DFT results

| compound | symmetry | case | theory | E$_{vac}$ − E$_F$ [eV] |
|---|---|---|---|---|
| Zr$_8$C$_2$N | C2/m | (100) slab, Zr-terminated, with Zr$_3$C beneath | r2SCAN | 3.50 |
| Zr$_2$N | P-31m | (10-11) slab | r2SCAN | 2.91 |
| Sn$_2$Al$_3$PtCa$_3$ | P-62m | (10-10) slab, film 12.5 angstroms in thickness | HSE06 | 3.33 |
| vanadium monoboride (VB) | I4$_1$/amd | (110) slab | r2SCAN | 4.61 |
| Fe$_2$TlS$_2$ | Cmcm | (150) slab, S-terminated, with TlFe$_2$ beneath | r2SCAN | 3.99 |
| Y$_2$LaS$_4$ | Cmcm | (130) slab | r2SCAN | 2.52 |
| AlGaZn$_2$La | Imm2 | (112) slab, Ga-terminated, with LaZnAl beneath | r2SCAN | 3.97 |
| SrZn2 | - | (10-11) film, about 14 Å thick, with Eu for the outermost Sr | PBEsol | 2.86 |
| Ta3B2 | P4/mbm | (310) surface | PBEsol | 4.33 |
| BaAg2P4 | Fddd | (133) surface | r2SCAN+rVV10 | 3.92 |
| Zr3Co2PdAl3 | P-62m | (10-10) surface, 6.0 Å film | PBEsol | 3.65 |
| PtY$_6$S$_5$ | C2/m | (10-1) slab | r2SCAN | 2.73 |
| Sn$_5$Te$_6$ | R-3m | (0001) slab | r2SCAN+rVV10 | 5.07 |
| Cu2RuO5 | C2/m | (001) surface, ending in O over Ru | r2SCAN | 5.93 |
| TaScGe | P4/nmm | (100) slab, TaScGe-terminated, with TaScGe beneath | r2SCAN | 3.77 |
| BiRhSb | P2$_1$/c | (010) slab | r2SCAN | 4.51 |
| Bi$_4$La$_5$Se | Immm | (011) slab | PBEsol | 3.23 |
| Sn$_2$Au | C2/c | (001) slab, film 4.3 angstroms in thickness | PBEsol | 4.20 |
| Ni$_3$PtFe$_3$Mn | P4mm | (110) slab, film 5.5 angstroms in thickness | r2SCAN | 4.64 |
| intermetallic Tb₄PtGa₁₂(111) slab | Im-3m, No. 229 | Pt-terminated, with 3 Ga beneath | r2SCAN | 4.33 |
| ZrSc$_2$O | Cmmm | (100) slab, film 9.5 angstroms in thickness | HSE06 | 3.55 |
| IrRhP | F-43m | (210) slab | r2SCAN | 5.05 |
| GaIn$_2$Pt$_2$PdZr$_3$ | Amm2 | (011) slab, ZrIn-terminated, with Pd beneath | r2SCAN | 4.31 |
| Sn$_5$S$_6$ | C2/m | (010) slab, film 5.6 angstroms in thickness | optB86b-vdW | 4.94 |